DFT results

Formula & Space group & Case & Method & Remark & Result & measured \\
\hline
Ruddlesden–Popper bilayer strontium ruthenate & I4/mmm & - & HSE06 & - & largest on-site spin moment 1.510 Bohr magnetons & - \\
Ti4GeC2S & P-6m2 & - & r2SCAN & - & mean Bader basin volume V_Bader of Ti 9.0 Å^3; mean Bader basin volume V_Bader of Ge 22.2 Å^3; mean Bader basin volume V_Bader of C 13.3 Å^3; mean Bader basin volume V_Bader of S 18.4 Å^3 & - \\
Pt2VTi5 & P-4m2 & - & r2SCAN & - & Drude plasma frequency 2.01 eV; rms band velocity at the Fermi level 1.77 ×10⁵ m/s; resistivity–mean free path product (ρλ) 23.5 ×10⁻¹⁶ Ω m²; ħω_p,min 1.74 eV; largest principal plasma frequency 2.13 eV; resistivity–mean free path product along the best axis 21.4 ×10⁻¹⁶ Ω m² & - \\
iron oxyfluoride (FeOF) & Pmn2_1 & at 300 kelvin & r²SCAN+U & - & ω at 50% κ_ph accumulation (100 nm grains) 127 cm^-1; ω at 90% κ_ph accumulation (100 nm grains) 298 cm^-1 & - \\
InYTe2 & P2/m & - & r²SCAN+rVV10 shifted to the HSE06 gap & - & static index of refraction (electronic only) 3.21; electronic dielectric constant 10.3; real part of the complex refractive index at 589 nm 4.10; birefringence Δn at long wavelengths 0.406; birefringence Δn at 589 nm 1.008; direct-transition absorption onset at α = 1 × 10⁴ cm⁻¹ 1.67 eV & - \\
Cr2MgAg2O8 & Amm2 & - & r2SCAN & - & effective mass of electrons along the crystallographic a axis 1.9 mₑ; electron effective mass m_e* along the b direction 2.2 mₑ; electron mass parallel to the c-axis 17 mₑ & - \\
ordered Mg0.4Cd0.4Hg0.2Se0.2Te0.8 & Cm & - & r2SCAN & - & electron effective mass 0.13 mₑ & - \\
V8MgO20 & Pm & - & r²SCAN+U+rVV10 & - & per-axis rms displacement of Mg atoms from equilibrium at 298 K 0.102 Å; per-axis rms displacement of V atoms from equilibrium at 298 K 0.086 Å; per-axis rms displacement of O atoms from equilibrium at 298 K 0.112 Å & - \\
Zn3Se2S & Cc & S vacancy, in the growth that favours it most & r²SCAN with HSE06 band edges & - & energy of formation for net charge +2 with the electron chemical potential at the VBM -0.59 eV; energy of formation for net charge +1 with the electron chemical potential at the VBM 1.24 eV; energy of formation for net charge 0 with the electron chemical potential at the VBM 2.15 eV; energy of formation for net charge -1 with the electron chemical potential at the VBM 4.65 eV; energy of formation for net charge -2 with the electron chemical potential at the VBM 6.92 eV & - \\
pseudobrookite-type magnesium dititanate & - & - & r²SCAN+rVV10 & - & modulus of rigidity (G) 79 GPa; Young's modulus E 208 GPa & Young's modulus 250 GPa (298 K) \\
ZnZr2B2 & Cmmm & - & r2SCAN & - & Zn quadrupolar coupling magnitude 6.63 MHz; highest-frequency Zn NQR line 1.99 MHz; EFG tensor eigenvalue V_zz for B 0.47 ×10²¹ V/m²; η of the EFG at B 0.42; B quadrupolar coupling magnitude 0.459 MHz; highest-frequency B NQR line 0.236 MHz & - \\
Ga4SeS3 & Cm & - & HSE06+D3(BJ) & - & direction-averaged hole mass m_h (harmonic mean) 0.389 mₑ; polycrystalline shear modulus in the Voigt-Reuss-Hill approximation 25.63 GPa; Hill-averaged Young's modulus 63.34 GPa; highest Γ-point phonon frequency of the simulation cell 372.9 cm^-1; energy relative to the composition-weighted average of GaSe and GaS in their R3m forms 5.494 meV/atom; Hill-averaged Poisson ratio 0.236 & - \\
double perovskite MoMnBa2O6 & - & - & GW (G₀W₀@r²SCAN) & - & calculated minimum vertical gap between the valence and conduction bands 2.04 eV; calculated E_g (with SOC) 2.03 eV; quasiparticle weight at the valence band maximum 0.66; spectral weight of the quasiparticle peak at the CBM 0.75 & - \\
Cu2TbGdO4 & P-3m1 & - & r2SCAN & - & effective mass of electrons in the (001) plane 0.85 mₑ; electron mass parallel to the c-axis 1.1 mₑ & - \\
Au(111) on Al-ended V2AlC(0001) (211 MAX structure) & - & - & r²SCAN+rVV10 & this method failed its lab check & interfacial cleavage energy 3.07 J/m^2; W_adh (upper limit 2 × metal surface energy) 2.45 J/m^2; contact angle (CA) 0 deg & - \\
SrTi4(PO4)6 & R-3 & - & r2SCAN & - & α_h 12.8; ⟨ħω_LO⟩ 75 meV & - \\